DFT results

Task: estimate the HSE result for BaO3Sb (C2/m, No. 12).
Answer: cell volume V 303.5 Å³ and number of atoms in the cell 20

Task: estimate the BEEF-vdW result for Zn3In2Se6 (R3).
Answer: cell volume V (hexagonal axes) 896.1 Å³ and number of atoms in the cell 33

Task: estimate the HSE result for BaCa5Ga2O2 (I4/mmm).
Answer: cell volume V 471.6 Å³, number of formula units Z 2 and volume per atom 23.58 Å³

Q: What does r²SCAN give for Na2MgCdAs2 (P-4m2)?
A: The cell volume V is 138.2 Å³, the number of formula units Z is 1 and the volume per atom is 23.03 Å³.

Task: estimate the r2SCAN+U result for FeLu2Na2O5 (P1, No. 1).
Answer: cell volume V (Z = 2) 258.8 Å³

Task: estimate the GGA-PBEsol result for CaO6SrZr2 (Fm-3m, No. 225).
Answer: cell volume V 558.5 Å³, number of formula units Z 4 and volume per atom 13.96 Å³

Task: estimate the GGA-PBE result for AlLaPt2Si (P4/nmm, No. 129).
Answer: cell volume V 191.6 Å³, number of formula units Z 2 and volume per atom 19.16 Å³

Task: estimate the r²SCAN result for Ba2SeH2 (I4/mmm).
Answer: cell volume V 242.9 Å³ and number of atoms in the cell 10

Task: estimate the MACE-MPA-0 (machine-learned potential) result for AsO2Y2 (I4/mmm, No. 139).
Answer: cell volume V (10 atoms) 183.7 Å³

Q: What does r²SCAN give for Ag2AlGaO4 (I-4, No. 82)?
A: The cell volume V (16 atoms) is 209.3 Å³ and the volume per atom is 13.08 Å³.

Q: What does DFT-LDA give for PtPdS4 (C2/m) (remark: doubtful: it relaxed to a cell whose proportions differ from the given one's by over 8%)?
A: The cell volume V (12 atoms) is 193.4 Å³.

Task: estimate the WC result for full-Heusler Rh2SnZr.
Answer: cell volume V (Z = 4) 269.7 Å³

Q: What does r²SCAN give for ClO3PbV (Pnma, No. 62)?
A: The cell volume V (24 atoms) is 386.4 Å³.

Task: estimate the r²SCAN result for Ag2F4Zn (Fd-3m, No. 227).
Answer: cell volume V (Z = 8) 848.4 Å³

Task: estimate the TM result for Hf2OSe (R3m).
Answer: cell volume V (hexagonal axes, Z = 3) 180.7 Å³

Q: What does PET-OMat-S+D3(BJ) (machine-learned potential) give for chalcopyrite As2SiZn?
A: The cell volume V is 342.1 Å³, the number of formula units Z is 4 and the volume per atom is 21.38 Å³.

Q: What does r²SCAN give for CaGe3Pr (Cmcm, No. 63)?
A: The cell volume V is 473.8 Å³ and the number of formula units Z is 4.

Task: estimate the GGA-PBE result for CsO9W3 (P6/mmm, No. 191).
Answer: cell volume V (Z = 1) 187.1 Å³

Task: estimate the PET-OMat-S (machine-learned potential) result for Zr2Ni7 (C2/m).
Answer: cell volume V (Z = 2) 231.3 Å³ and volume per atom 12.85 Å³

Task: estimate the r²SCAN result for OsSiW (Pnma, No. 62).
Answer: cell volume V (12 atoms) 169.6 Å³

Q: What does GFN1-xTB (tight binding) give for CGe6Si3 (R3m, No. 160)?
A: The cell volume V (hexagonal axes, Z = 3) is 638.7 Å³ and the volume per atom is 21.29 Å³.

Q: What does r²SCAN give for SSc3Se3 (I4_132, No. 214)?
A: The cell volume V is 1233 Å³ and the number of atoms in the cell is 56.

Q: What does AM05 give for tetragonal perovskite O3SnSr?
A: The cell volume V is 270.5 Å³ and the number of formula units Z is 4.

Q: What does r2SCAN+rVV10 give for CdIn2Se4 (P-42m, No. 111)?
A: The cell volume V (7 atoms) is 200.4 Å³.